We ran r²SCAN+rVV10 on ScAsS3 (No. 62) and found that its bulk modulus is 30 GPa. We ran SevenNet-0 (machine-learned potential) on In2Tl2Al3Bi7 (No. 160) and found that its bulk modulus is 31 GPa.